{"compound": "AlAsSe3", "space_group": "Cmc21", "method": "r²SCAN+rVV10", "average in-plane hole effective mass [m₀]": 0.50}